Computed values

HSE run on Ba2SrCu3As3 [R32] finished: unit cell volume (hexagonal axes) = 660.4 Å³, number of formula units Z = 3
HSE run on CaCu2S2 [R3m, #160] finished: unit cell volume (hexagonal axes, 15 atoms) = 324.0 Å³
GGA-PBE run on CoNi2Si6 [Immm, #71] finished: unit cell volume = 236.0 Å³, number of atoms in the cell = 18
r²SCAN run on CaBe(CO3)2 [I-42d, #122] finished: unit cell volume = 406.0 Å³, number of formula units Z = 4
r2SCAN+D4 run on C4H20B4Cl2N2O6 [P-1, #2] finished: unit cell volume = 356.1 Å³, number of atoms in the cell = 38
rVV10 run on CoC4N2H4Br2 [Cmmm, #65] (remark: doubtful: it relaxed to a cell whose proportions differ from the given one's by over 8%) finished: unit cell volume = 314.7 Å³, number of atoms in the cell = 26
PET-OMat-S (machine-learned potential) run on CaLa2InN [P4/mmm, #123] finished: unit cell volume = 131.4 Å³, number of atoms in the cell = 5
r²SCAN run on PuO2Cl2 [Pnma, #62] finished: unit cell volume (Z = 4) = 432.2 Å³